Computed values

| Compound | Space group | Functional | Result |
|---|---|---|---|
| Cd2RbCsP2 | P-3m1 | r²SCAN | unit cell volume 188.8 Å³; number of atoms in the cell 6 |
| Sc2Ba3S6 | R-3c | r²SCAN | unit cell volume (hexagonal axes, Z = 6) 1706 Å³; volume per atom 25.85 Å³ |